Calculations on β-quartz O₂Si with WC yield a volume of the unit cell of 126.1 Å³ and a number of atoms in the cell of 9.
With PBEsol, we obtain for CdMg₂O₄Zn [P4mm, no. 99] a volume of the unit cell of 84.76 Å³, a number of formula units Z of 1 and a volume per atom of 10.59 Å³.
With PBE+U, we obtain for cubic CsLiMoO₄ a volume of the unit cell of 620.0 Å³ and a number of formula units Z of 4.
Calculations on hexagonal CdTe with r²SCAN yield a volume of the unit cell of 140.2 Å³ and a number of atoms in the cell of 4.
With r²SCAN, we obtain for Bi₃Mn₂ [Ibam, no. 72] a volume of the unit cell of 523.8 Å³, a number of formula units Z of 4 and a volume per atom of 26.19 Å³.
With r²SCAN+rVV10, we obtain for B₂CrO₆ [I-42m, no. 121] a volume of the unit cell (Z = 4) of 510.1 Å³.
Calculations on LaLi₂NaP₂ [P-3m1, no. 164] with LDA yield a volume of the unit cell of 108.3 Å³, a number of formula units Z of 1 and a volume per atom of 18.05 Å³.
With r²SCAN, we obtain for CaMgMn₂O₄ [Pmmn, no. 59] a volume of the unit cell (16 atoms) of 207.7 Å³ and a volume per atom of 12.98 Å³.
With PBEsol, we obtain for Cu₂Ir₂O₃S₃ [Cm, no. 8] a volume of the unit cell (20 atoms) of 291.1 Å³.
With r²SCAN+rVV10, we obtain for La7ZnCl12 [R-3] a volume of the unit cell (hexagonal axes, Z = 3) of 1805 Å³.
With r²SCAN, we obtain for Bi₂PSbY₄ [P2/m, no. 10] a volume of the unit cell (8 atoms) of 230.7 Å³.
Calculations on NaIn(TeO3)2 [Pbca] with PBE+D3 yield a volume of the unit cell of 1207 Å³ and a number of formula units Z of 8.
With r²SCAN+U, we obtain for O₉Ta₂V₄ [C2/c, no. 15] a volume of the unit cell (Z = 4) of 667.8 Å³.
With r²SCAN, we obtain for La₂MgO₆Sn [R-3, no. 148] a volume of the unit cell (hexagonal axes) of 386.5 Å³, a number of formula units Z of 3 and a volume per atom of 12.88 Å³.
With r²SCAN, we obtain for AgF₃Li [Cmmm, no. 65] a volume of the unit cell of 243.8 Å³ and a number of formula units Z of 4.
Calculations on tetragonal Na3SbS4 [P-421c] with AM05 yield a volume of the unit cell of 377.6 Å³ and a number of formula units Z of 2.
With r²SCAN+SOC, we obtain for BeCd₃Mg₂Te₆ [P3m1, no. 156] a volume of the unit cell (Z = 1) of 392.5 Å³.
With MEAM (force field), we obtain for CoMn₂Ni [Pmmm, no. 47] a volume of the unit cell of 46.18 Å³ and a number of atoms in the cell of 4.
With r²SCAN, we obtain for MoN [P6₃/mmc, no. 194] a volume of the unit cell of 80.23 Å³ and a number of atoms in the cell of 8.
With PET-OMat-S (machine-learned potential), we obtain for C₂GaTa₄Zn [P-6m2, no. 187] a volume of the unit cell of 116.2 Å³ and a number of formula units Z of 1.
With vdW-DF, we obtain for Cd₃MgTe₄ [Amm2, no. 38] a volume of the unit cell of 594.2 Å³ and a number of formula units Z of 2.
Calculations on ordered Mg₀.₅Cd₀.₅O [I-42d, no. 122] with r²SCAN+D3(BJ)-ATM yield a volume of the unit cell (16 atoms) of 219.6 Å³.
Calculations on CuO₂ [I4₁/amd, no. 141] with r²SCAN+D3(BJ) yield a volume of the unit cell of 125.6 Å³ and a number of atoms in the cell of 12.
Calculations on ScAuZnIn [F-43m] with r²SCAN+rVV10 yield a volume of the unit cell (16 atoms) of 293.6 Å³ and a volume per atom of 18.35 Å³.